With r2SCAN+rVV10 with independent particles and HSE06's gap, at 589 nm, we obtain for calcite-type InBO3 a birefringence Δn at 589 nm for a photon energy below the direct gap of 0.084 and an index of refraction at λ = 589 nm (if hν is below the direct bandgap) of 1.81.